We ran DFT-r2SCAN on MgMnTe$_{2}$ (P$\bar{4}$m2, #115) (remark: not the ground state) and found that its volume of the conventional unit cell is 131.4 Å³ and its number of atoms in the cell is 4.

We ran r²SCAN+U on Y$_{2}$NiCoO$_{6}$ (R$\bar{3}$, #148) and found that its unit cell volume (hexagonal axes) is 318.0 Å³, its number of atoms in the cell is 30 and its volume per atom is 10.60 Å³.

When thortveitite-type magnesium pyroarsenate (C2/m, #12) is calculated with DFT-r2SCAN, the unit-cell volume (22 atoms) is 259.8 Å³.

When IrAu$_{5}$ (C2/m, #12) is calculated with DFT-PBEsol, the cell volume V is 197.8 Å³ and the number of atoms in the cell is 12.

We ran r²SCAN+D3(BJ) on Hf$_{2}$Sn$_{3}$S$_{10}$ (P$\bar{3}$m1, #164) and found that its cell volume (Z = 1) is 341.2 Å³ and its volume per atom is 22.75 Å³.

We ran DFT-r2SCAN on Li$_{4}$Yb$_{3}$Si$_{2}$N$_{6}$ (C2/m, #12) and found that its cell volume (Z = 2) is 332.7 Å³ and its volume per atom is 11.09 Å³.

We ran OFR2 on AuFe3N (#221) and found that its conventional cell volume (Z = 1) is 56.96 Å³ and its volume per atom is 11.39 Å³.

We ran revTPSS on Sr$_{2}$SnF$_{8}$ (C2/m, #12) and found that its conventional cell volume is 354.0 Å³ and its number of atoms in the cell is 22.

We ran DFT (LDA) on Zr$_{2}$Ag$_{3}$Ge (Pmm2, #25) and found that its conventional cell volume is 104.8 Å³ and its number of atoms in the cell is 6.

We ran PBE+D3(BJ) on WMoSe$_{3}$Te (P3m1, #156) and found that its conventional cell volume is 248.9 Å³ and its number of formula units Z is 2.

When CoIr$_{3}$ (I4/mmm, #139) is calculated with DFT-r2SCAN, the cell volume V (8 atoms) is 108.5 Å³ and the volume per atom is 13.56 Å³.

When FeGa$_{3}$O$_{6}$ (Cm, #8) is calculated with DFT-r2SCAN, the unit cell volume is 213.6 Å³ and the number of formula units Z is 2.